First-principles data

Calculations on BeCuGePN4 [I-4, No. 82] with r²SCAN yield a net magnetic moment of 0.00 μB per formula unit. Calculations on VCrSe4 [P2/m, No. 10] with r2SCAN+rVV10 yield a net magnetic moment of 3.33 μB per formula unit. Calculations on Ag3Ti [I4/mmm, No. 139] with TM (remark: another spin order may be lower) yield a net magnetic moment of 0.72 μB per formula unit. Calculations on TmLaSiO5 [C2/c, No. 15] with r²SCAN (remark: 4f moments left out) yield a net magnetic moment of 0.00 μB per formula unit. Calculations on hexagonal MnCoGe [P63/mmc] with vdW-DF-cx yield a net magnetic moment of 2.80 μB per formula unit. Calculations on TiSr2SiO6 [Fm-3m, No. 225] with r2SCAN+rVV10 yield a net magnetic moment of 0.00 μB per formula unit. Calculations on Pd2SeS [P-4, No. 81] with r2SCAN+rVV10 yield a net magnetic moment of 0.00 μB per formula unit. Calculations on CdCu2S2 [C222, No. 21] with r²SCAN yield a net magnetic moment of 0.00 μB per formula unit. With PBEsol, we obtain for Co4RuSi5 [Cmmm, No. 65] (remark: another spin order may be lower) a net magnetic moment of 1.72 μB per formula unit. Calculations on scacchite (manganous chloride) with rev-vdW-DF2 (remark: not the ground state) yield a net magnetic moment of 5.00 μB per formula unit. Calculations on FeYCsS3 [P21/m, No. 11] with r2SCAN+rVV10 yield a net magnetic moment of 0.00 μB per formula unit. With r²SCAN, we obtain for Al4Be16Rh3Ru [R3m, No. 160] a net magnetic moment of 0.00 μB per formula unit. Calculations on Ga3InMg4Sr2N8 [P2/m, No. 10] with r²SCAN yield a net magnetic moment of 0.00 μB per formula unit. With r2SCANh, we obtain for In17Al18BP36 [Pm] a net magnetic moment of 0.00 μB per formula unit. Calculations on In4MgSc3 [I4/mmm, No. 139] with r2SCAN+rVV10 (remark: the magnetic order is undecided) yield a net magnetic moment of 0.97 μB per formula unit. With r²SCAN, we obtain for PdCoFe2N [Pmma, No. 51] a net magnetic moment of 7.78 μB per formula unit. With r²SCAN, we obtain for MnFeCoSi [P42/mmc] a net magnetic moment of 4.0 μB per formula unit. With r²SCAN, we obtain for K2Ta2WO9 [P3] a net magnetic moment of 0.00 μB per formula unit. Calculations on PuNi3-type Ir3Y with r²SCAN yield a net magnetic moment of 0.00 μB per formula unit. With r²SCAN, we obtain for HfCoYN3 [Cm, No. 8] a net magnetic moment of 0.00 μB per formula unit. Calculations on IrK4O5 [I4, No. 79] with r²SCAN yield a net magnetic moment of 0.00 μB per formula unit. With PBE, we obtain for Th5K2Si12 [Immm, No. 71] a net magnetic moment of 0.00 μB per formula unit. With PBE+U, we obtain for V2AgYO6 [Pmn21, No. 31] a net magnetic moment of 0.00 μB per formula unit. Calculations on Zn2Li5P3 [P3m1, No. 156] with LAK yield a net magnetic moment of 0.00 μB per formula unit. With r2SCAN+rVV10, we obtain for Bi2PtO4 [C2/c] a net magnetic moment of 0.00 μB per formula unit. Calculations on FeMgY4 [F-43m, No. 216] with r²SCAN yield a net magnetic moment of 0.00 μB per formula unit. Calculations on NbMnCa2O6 [P21/c, No. 14] with r²SCAN (remark: other calculations of this phase find no net moment) yield a net magnetic moment of 4.0 μB per formula unit. With r²SCAN, we obtain for Sn2NiGd2Li3 [Pn-3m, No. 224] a net magnetic moment of 0.00 μB per formula unit. Calculations on Rh3Ca2O8 [R-3m, No. 166] with r²SCAN (remark: the magnetic order is undecided) yield a net magnetic moment of 1.00 μB per formula unit. Calculations on Zn3HgBaTe5 [P213, No. 198] with r2SCAN+rVV10 yield a net magnetic moment of 0.00 μB per formula unit. With r²SCAN, we obtain for U2RhC2 [I4/mmm] a net magnetic moment of 2.71 μB per formula unit. Calculations on Au2Sc7S2 [Imm2, No. 44] with r²SCAN yield a net magnetic moment of 2.43 μB per formula unit.